Computed values

crystal; space group; system; theory; result
rhombohedral gallium oxide (0001)/cubic germanium telluride (111) junction; -; -; r2SCAN+rVV10; "interface separation energy 0.819 J/m²; minimum interfacial distance 1.92 Å; interface dipole Δ -0.839 eV"
Sc7RhCl12; R-3; -; HSE06 hybrid DFT; computed minimum direct energy gap 0.64 eV
Ag(111) on InTaO4(010) (wolframite structure); -; -; r2SCAN+rVV10 with HSE06 band edges; n-type Schottky barrier height 2.21 eV
Ca2CuGe2; C2/m; -; r2SCAN meta-GGA; atomic volume 21 Å³/atom
Ru2HfSi; Fm-3m; temperature: 900, bands: hse06, carriers: electrons, doping: 19; r2SCAN's bands fitted to HSE06's (with spin-orbit coupling); electronic band gap used (HSE06 hybrid functional, spin-orbit effects included) 0.80 eV
P4/nmm ZrSiSe(001) on P2/c ZnWO4(110); -; -; r2SCAN+rVV10; "minimum interfacial distance 2.94 Å; interface dipole Δ -0.20 eV"
Pd3Cu2Ge; Cmmm; under uniaxial strain of -3% in the [010] direction, other dimensions fixed; HSE06 hybrid DFT; lowest zone-center optical phonon frequency (negative if imaginary) 93.41 1/cm
Rb3AuO; P63/mmc; -; r2SCAN+rVV10; "abs(CQ) for O 1.65 MHz; highest NQR transition frequency for O 0.496 MHz"